Sr₃CaTe₄ in Cmmm (calculated at 300 K) was studied in r²SCAN+rVV10, where its upper cut-off frequency enclosing 50% of the integrated spectral thermal conductivity κ(ω) for 100 nm grains equals 61 cm^-1 and its upper cut-off frequency enclosing 90% of the integrated spectral thermal conductivity κ(ω) for 100 nm grains equals 97 cm^-1.